When CrNb₃Ti₂N₆ (P3m1) is calculated with PBEsol, the volume of the unit cell is 116.9 Å³ and the number of formula units Z is 1.
We ran r2SCAN on potassium alanate (Pnma) and found that its volume of the unit cell is 364.1 Å³ and its number of formula units Z is 4.
When B₃As₂Sb (P3m1) is calculated with SevenNet-l3i5 (machine-learned potential), the cell volume V is 91.11 Å³ and the number of atoms in the cell is 6.
We ran r2SCAN+rVV10 on WNiCu₂S₅ (P1) and found that its conventional cell volume (Z = 4) is 640.1 Å³.
When BeHgF₄ (P2₁/c) is calculated with r2SCAN, the volume of the unit cell (Z = 4) is 278.2 Å³ and the volume per atom is 11.59 Å³.
When Mn₄NiO₈ (C2/m) is calculated with r2SCAN+U, the unit cell volume is 283.4 Å³, the number of atoms in the cell is 26 and the volume per atom is 10.90 Å³.
We ran PBE on AlGaP₂ (P4̄m2) and found that its volume of the unit cell is 83.54 Å³ and its number of formula units Z is 1.
We ran PBEsol on GaScRb₂Br₆ (R3̄) and found that its volume of the unit cell (hexagonal axes, Z = 3) is 999.7 Å³.